First-principles data

According to r2SCAN+U, CoTe2O5 [P-42_1m] has a largest atom-resolved magnetic moment of 2.53 μB, a volume magnetization μ_0M of 0.00 T and a magnetic energy difference ΔE = E_other − E_FM (lowest-energy other order) of -6 meV per magnetic atom. At the r2SCAN+D3 level, Eu2Bi2S5 [P-3m1] shows a largest atom-resolved magnetic moment of 6.77 μB, a volume magnetization μ_0M of 0.70 T, a magnitude of the spin polarisation P at the Fermi energy of 75 % and a magnetic energy difference ΔE = E_other − E_FM (lowest-energy other order) of 0.0 meV per magnetic atom. At the r²SCAN level, CaFe2Se4 [I422] shows a largest atom-resolved magnetic moment of 3.36 μB, a volume magnetization μ_0M of 0.00 T and a magnetic energy difference ΔE = E_other − E_FM (lowest-energy other order) of -524 meV per magnetic atom. According to r²SCAN, CuFe2O4 [R3m] (remark: the magnetic order is undecided) has a largest atom-resolved magnetic moment of 3.80 μB, a volume magnetization μ_0M of 0.00 T and a magnitude of the spin polarisation P at the Fermi energy of 0.0 %. Measurements on CuFe2O4 (phase not stated) find a saturation magnetisation of 0.17 T (saturation). At the r2SCAN+rVV10 level, Rb2WCl6 [I4/mmm] shows a largest atom-resolved magnetic moment of 1.16 μB and a volume magnetization μ_0M of 0.00 T. At the r2SCAN+rVV10 level, Ba2ScBi6 [Fm-3m] shows a largest atom-resolved magnetic moment of 0.23 μB, a volume magnetization μ_0M of 0.02 T, a magnitude of the spin polarisation P at the Fermi energy of 5 % and a magnetic energy difference ΔE = E_other − E_FM (lowest-energy other order) of 9 meV per magnetic atom. At the r²SCAN level, LuRu3Be2 [P6/mmm] shows a largest atom-resolved magnetic moment of 0.73 μB, a volume magnetization μ_0M of 0.00 T, a magnitude of the spin polarisation P at the Fermi energy of 0.0 % and a magnetic energy difference ΔE = E_other − E_FM (lowest-energy other order) of -1.6 meV per magnetic atom. According to r2SCAN+rVV10, Ni3UO6 [P-1] has a largest atom-resolved magnetic moment of 1.61 μB, a volume magnetization μ_0M of 0.00 T and a magnetic energy difference ΔE = E_other − E_FM (lowest-energy other order) of -2.8 meV per magnetic atom. At the r2SCAN+U level, FeZrF6 [Immm] shows a largest atom-resolved magnetic moment of 3.51 μB, a volume magnetization μ_0M of 0.00 T and a magnetic energy difference ΔE = E_other − E_FM (lowest-energy other order) of -1 meV per magnetic atom. At the r²SCAN level, V3Os5Si [P-6] shows a largest atom-resolved magnetic moment of 0.45 μB, a volume magnetization μ_0M of 0.07 T, a magnitude of the spin polarisation P at the Fermi energy of 2 % and a magnetic energy difference ΔE = E_other − E_FM (lowest-energy other order) of 7 meV per magnetic atom. At the r2SCAN+U level, NaMn2O4 [Pnma] shows a largest atom-resolved magnetic moment of 3.31 μB and a magnetic energy difference ΔE = E_other − E_FM (lowest-energy other order) of 2 meV per magnetic atom. At the r2SCAN+rVV10 level, CuZn(OH)4 [Pc] shows a largest atom-resolved magnetic moment of 0.69 μB. At the r²SCAN level, LaMn6VO12 [R-3] shows a largest atom-resolved magnetic moment of 3.43 μB, a volume magnetization μ_0M of 1.45 T, a magnitude of the spin polarisation P at the Fermi energy of 100 % and a magnetic energy difference ΔE = E_other − E_FM (lowest-energy other order) of 15 meV per magnetic atom. According to r2SCAN+U, FeGaCl6 [P2/c] has a largest atom-resolved magnetic moment of 4.06 μB, a volume magnetization μ_0M of 0.00 T and a magnetic energy difference ΔE = E_other − E_FM (lowest-energy other order) of -1 meV per magnetic atom. At the r²SCAN level, Ba2LaCuTiO7 [I4mm] shows a largest atom-resolved magnetic moment of 0.77 μB, a volume magnetization μ_0M of 0.00 T and a magnetic energy difference ΔE = E_other − E_FM (lowest-energy other order) of -166 meV per magnetic atom. According to r²SCAN, FeSiO3(OH) [Pm] has a largest atom-resolved magnetic moment of 3.79 μB, a volume magnetization μ_0M of 0.00 T and a magnetic energy difference ΔE = E_other − E_FM (lowest-energy other order) of -64 meV per magnetic atom. At the r2SCAN+U level, Hg2NiWO6 [R3] (remark: the magnetic order is undecided) shows a largest atom-resolved magnetic moment of 1.67 μB, a volume magnetization μ_0M of 0.08 T and a magnetic energy difference ΔE = E_other − E_FM (lowest-energy other order) of 1 meV per magnetic atom. At the r²SCAN level, Am2Mo3Si4 [P2_1/c] shows a largest atom-resolved magnetic moment of 6.00 μB, a volume magnetization μ_0M of 0.00 T, a magnitude of the spin polarisation P at the Fermi energy of 0.0 % and a magnetic energy difference ΔE = E_other − E_FM (lowest-energy other order) of -14 meV per magnetic atom. At the r2SCAN+U level, Cs2NaTiF6 [C2/m] (remark: the magnetic order is undecided) shows a largest atom-resolved magnetic moment of 0.72 μB, a volume magnetization μ_0M of 0.07 T and a magnetic energy difference ΔE = E_other − E_FM (lowest-energy other order) of 0.0 meV per magnetic atom. At the r2SCAN+rVV10 level, La5TiBi3 [P63/mcm] shows a largest atom-resolved magnetic moment of 2.05 μB, a volume magnetization μ_0M of 0.00 T, a magnitude of the spin polarisation P at the Fermi energy of 0.0 % and a magnetic energy difference ΔE = E_other − E_FM (lowest-energy other order) of -9 meV per magnetic atom. According to r²SCAN, KLaTiReO6 [C2/m] has a largest atom-resolved magnetic moment of 1.20 μB, a volume magnetization μ_0M of 0.00 T and a magnetic energy difference ΔE = E_other − E_FM (lowest-energy other order) of -144 meV per magnetic atom. At the r²SCAN level, Pt2TiGa [I4/mmm] shows a largest atom-resolved magnetic moment of 0.47 μB, a volume magnetization μ_0M of 0.17 T, a magnitude of the spin polarisation P at the Fermi energy of 29 % and a magnetic energy difference ΔE = E_other − E_FM (lowest-energy other order) of 13 meV per magnetic atom. According to r²SCAN, ThCoAsN [P4/nmm] (remark: the magnetic order is undecided) has a largest atom-resolved magnetic moment of 0.68 μB, a volume magnetization μ_0M of 0.11 T, a magnitude of the spin polarisation P at the Fermi energy of 33 % and a magnetic energy difference ΔE = E_other − E_FM (lowest-energy other order) of 0.0 meV per magnetic atom. At the PBEsol level, Li3Ir2 [R-3m] (remark: the magnetic order is undecided) shows a largest atom-resolved magnetic moment of 0.17 μB, a volume magnetization μ_0M of 0.00 T, a magnitude of the spin polarisation P at the Fermi energy of 0.0 % and a magnetic energy difference ΔE = E_other − E_FM (lowest-energy other order) of -1 meV per magnetic atom. According to r²SCAN, Zr2CoSi2 [C2/m] has a largest atom-resolved magnetic moment of 0.92 μB, a volume magnetization μ_0M of 0.00 T, a magnitude of the spin polarisation P at the Fermi energy of 0.0 % and a magnetic energy difference ΔE = E_other − E_FM (lowest-energy other order) of -11 meV per magnetic atom. According to r²SCAN, NaOs3O9 [P-3m1] has a largest atom-resolved magnetic moment of 0.38 μB, a volume magnetization μ_0M of 0.00 T, a magnitude of the spin polarisation P at the Fermi energy of 0.0 % and a magnetic energy difference ΔE = E_other − E_FM (lowest-energy other order) of -12 meV per magnetic atom. At the r²SCAN level, ThPdAs [P63/mmc] shows a largest atom-resolved magnetic moment of 0.11 μB, a volume magnetization μ_0M of 0.06 T, a magnitude of the spin polarisation P at the Fermi energy of 22 % and a magnetic energy difference ΔE = E_other − E_FM (lowest-energy other order) of 5.2 meV per magnetic atom. According to r2SCAN+U, Co2F7 [C2/c] has a largest atom-resolved magnetic moment of 3.08 μB, a volume magnetization μ_0M of 0.00 T and a magnetic energy difference ΔE = E_other − E_FM (lowest-energy other order) of -59 meV per magnetic atom. According to r2SCAN+U+rVV10, Be2MnF6 [C2/c] (remark: the magnetic order is undecided) has a largest atom-resolved magnetic moment of 4.12 μB, a volume magnetization μ_0M of 0.56 T and a magnetic energy difference ΔE = E_other − E_FM (lowest-energy other order) of 0.0 meV per magnetic atom. At the r²SCAN level, Co2TiGa [Fm-3m] shows a largest atom-resolved magnetic moment of 1.17 μB, a volume magnetization μ_0M of 0.00 T, a magnitude of the spin polarisation P at the Fermi energy of 0.0 % and a magnetic energy difference ΔE = E_other − E_FM (lowest-energy other order) of -41 meV per magnetic atom. Experimentally, it has a saturation moment per atom of 0.188 μB (L2_1). According to PBE, BaFe2O4 [C2] has a largest atom-resolved magnetic moment of 3.17 μB, a volume magnetization μ_0M of 0.00 T and a magnetic energy difference ΔE = E_other − E_FM (lowest-energy other order) of -659 meV per magnetic atom. When BaFe2O4 (Cmc21) is measured, the ordered moment is 4.58 μB (for Fe). At the HSE06 level, VO [P6_3/mmc] shows a largest atom-resolved magnetic moment of 2.10 μB and a volume magnetization μ_0M of 0.00 T.